First-principles data

Calculations on triclinic Mn$_2$Ti$_3$V(PO$_4$)$_6$ (P1) with r2SCAN+U yield a bulk modulus divided by modulus of rigidity of 2.41, a longitudinal acoustic velocity of 8.11 km s⁻¹, a transverse sound velocity of 4.19 km s⁻¹, a mean sound velocity v$_m$ of 4.69 km s⁻¹, a Θ$_D$ of 603 K and a κ$_{ph}$,min of 1.7 W/m·K.